Calculated properties

[optB86b-vdW] SrCu6As4 (I4/mmm): formation energy per atom = -0.22 eV/atom
[HSE06] gallium vanadate (Cmcm): formation energy per atom = -2.20 eV/atom
[r2SCAN] CuCrTiS4 (Pnma): formation energy per atom = -1.09 eV/atom
[HSEsol] spinel Y2MgS4: formation energy per atom = -2.14 eV/atom
[r2SCAN] GaSiHSe (Pnma): formation energy per atom = -0.31 eV/atom
[r²SCAN+D4] Cd2HgS2Te (I-4m2): formation energy per atom = -0.52 eV/atom
[r2SCAN] Mg4Ir7Ge6 (Im-3m): formation energy per atom = -0.49 eV/atom
[N12] C12H12Cl4CuN2 (P-1) (remark: doubtful: it includes the strain energy of another functional's geometry): formation energy per atom = -0.20 eV/atom